## SnTeSe<sub>4</sub> in #12
r²SCAN+rVV10 results
calculated band-gap energy: 0.20 eV